With DFT (r2SCAN), we obtain for trigonal YbHfRe$_4$ (P-3m1) a total magnetic moment per atom of 0.00 μB/atom.